compound	space group	functional	remark	magnetic moment [μB/formula unit]
CsIn3S5	P2_1/c	r2SCAN+rVV10	-	0.00
DyMo6Se8	R-3	r²SCAN	4f moments left out	0.00
Mg2O8Sn3	P6_3mc	r²SCAN	-	0.00
Al2MgN4Zr	Pc	r²SCAN	-	0.00
Ni3Sr	R-3m	r²SCAN	the magnetic order is undecided	0.89
AlCr2Se6V	R3	GGA-PBE	another spin order may be lower	8.00
Ni4Ga5Sb	P3m1	r²SCAN	-	0.00
LaO11Ta3Zr	C222_1	r²SCAN	-	0.00
S6TaTi2Tl	P-31m	r²SCAN	-	0.00
KO6VW	Cc	GGA-PBEsol	-	0.00
Ge3ScTa4	I4/mcm	r²SCAN	-	0.00
As3U2	Pnma	GGA-PBE	-	0.00
Ba2UMnO6	Fm-3m	r2SCANh	-	5.0
As4Ga2MgSn	I-4	r²SCAN	-	0.00
Na2Pt3S4	R-3m	HSE	-	0.00
Fe2InNi2	R-3m	LDA	another spin order may be lower	6.42